{"compound": "cubic (H3O)2KAlF6", "space_group": "#205", "method": "r2SCAN", "mean Bader charge (K) [e]": 0.91, "mean Bader charge (Al) [e]": 2.64, "mean Bader charge (O) [e]": -1.30, "mean Bader charge (H) [e]": 0.70, "mean Bader charge (F) [e]": -0.85}
{"compound": "triclinic EuRhF6", "space_group": "#2", "method": "r2SCAN", "mean Bader charge (Eu) [e]": 2.26, "mean Bader charge (Rh) [e]": 1.78, "mean Bader charge (F) [e]": -0.67}